Simulation summary

DFT (r2SCAN) gives SiO2(amorphous)/HfO2(largely crystalline) with a layer of 75% Al–25% Y mixed oxide (remark: a learned potential made the glass) a threshold voltage shift ΔVth of -0.074 V, a thickness added by the inserted layer of 2.096 Å and an excess energy per cation over the crystalline oxide of 0.257 eV.
DFT (r2SCAN) predicts that (Eu,Sr)Ox-inserted amorphous SiO2/HfO2 (inserted cations: 50% Eu, 50% Sr) (remark: a learned potential made the glass) has a threshold voltage shift ΔVth of -0.838 V, a thickness added by the inserted layer of 2.64 Å and an excess energy per cation over the crystalline oxide of -0.671 eV.